Cs2PdI6 [I4/mmm]; CHGNet 0.3.0+D3(BJ) (machine-learned potential); volume of the unit cell (Z = 2): 698.9 Å³
Al₃AsGa₂P₄ [Cm]; PBEsol; volume of the unit cell: 415.7 Å³; number of formula units Z: 2
GeSi₃Ti₂W₂ [Pmm2]; revPBE; volume of the unit cell: 122.3 Å³; number of formula units Z: 1; volume per atom: 15.29 Å³
C₁₀H₁₀O₆ [P1̄]; r2SCAN+rVV10; volume of the unit cell (52 atoms): 449.3 Å³; volume per atom: 8.640 Å³